DFT results

When CaMgAl2Te2S3 in P3m1 is calculated with r2SCAN+rVV10, the heat of formation is -1.34 eV/atom.
We ran r2SCAN+rVV10 and r2SCAN on Hg3AsSe4I in P63mc (remark: signs depend on the cell's orientation) and found that its piezoelectric matrix element e15 (stress-charge form) is -0.07 C m⁻², its piezoelectric matrix element e31 (stress-charge form) is -0.01 C m⁻² and its piezoelectric matrix element e33 (stress-charge form) is 0.17 C m⁻².
When Nb2Co2Ga in Immm is calculated with r2SCAN, the interband ε_2 at 0.5 eV is 68, the interband ε_2 at 0.75 eV is 50, the interband ε_2 at 1 eV is 47, the interband ε_2 at 1.25 eV is 38, the interband ε_2 at 1.5 eV is 27 and the interband ε_2 at 2 eV is 24.
We ran PBEsol on orthorhombic NiSbO2 in C2221 and found that its bulk modulus B is 85 GPa.
When tetragonal Rh2CrGe in I4/mmm is calculated with r2SCAN, the heat of formation is -0.44 eV/atom.
When tetragonal TiRh5As in P4/mmm is calculated with r2SCAN, the bulk modulus B is 227 GPa.
When orthorhombic BaSbAs in Amm2 (3 GPa) is calculated with PET-MAD-S 1.6 (machine-learned potential), the mean atomic volume is 30.3 A^3/atom.
We ran r2SCAN on the (100) facet of orthorhombic Na2Se2O7 in Fdd2 and found that its γ_surf is 0.24 J/m2.
When Zr2MoAg in P4/mmm is calculated with SCAN, the mean atomic volume is 19.2 A^3/atom.
When orthorhombic PtSnS in Pca21 is calculated with HSE06, the m_e* is 0.21 mₑ.
We ran r2SCAN with HSE06 band edges on a substitutional Al impurity at the Ge site (Al(Ge)) in tetragonal copper cadmium germanium selenide and found that its (0/-) defect level above the top of the valence band is 0.05 eV and its (0/-) defect level below the bottom of the conduction band is 0.80 eV.
When the (001) facet of triclinic Ti5Mo in P-1 (13.2 Å thick film) is calculated with PBEsol, the theoretical band-gap energy is 0.00 eV.
When holes in SrPt4As6 in C2/c is calculated with r2SCAN+SOC (remark: The undoped crystal's own electrons and holes change the coefficient by 10 μV/K or more up to 10¹⁹ per cm³ at 600 K and up to 10²⁰ at 900 K, and the second set's often at heavier doping and lower temperature too. Those values, of which some even have their sign reversed, hang on the gap, and on giving electrons and holes the same relaxation time. r2SCAN usually makes a gap too narrow. HSE06 gives these bands a gap of 0.49 eV), the peak relaxation-time-normalized power factor at 300 K is 16 ×10¹⁰ W/(m K² s), the peak relaxation-time-normalized power factor at 600 K is 34 ×10¹⁰ W/(m K² s) and the peak relaxation-time-normalized power factor at 900 K is 43 ×10¹⁰ W/(m K² s).
We ran r2SCAN+rVV10 on tetragonal Ca2Sc2Sb2P in I4/mmm and found that its Bader volume averaged over Ca sites is 16.2 Å^3, its Bader volume averaged over Sc sites is 12.0 Å^3, its Bader volume averaged over Sb sites is 52.6 Å^3 and its Bader volume averaged over P sites is 27.3 Å^3.
We ran r2SCAN+U shifted to the HSE06 gap on K2MnF6 in P63mc and found that its refractive index at 589 nm (E ⊥ c) is 1.56 and its c-axis refractive index at 589 nm is 1.55.
We ran r2SCAN on monoclinic Zr2ZnGa2 in C2/m and found that its ρλ along the worst axis is 23.7 ×10⁻¹⁶ Ω m².